Simulation summary

| Formula | Space group | Case | Functional | Dopant donor level below the conduction-band bottom, by HSE06 [eV] | Defect's deepest level by HSE06, from the nearer band edge [eV] |
|---|---|---|---|---|---|
| Ra₂Ti₃Ta₄O₁₈ | P2₁/c, no. 14 | F_{O} | the study of a defect in HSE06 (on r2SCAN's structures) | 0.51 | 0.51 |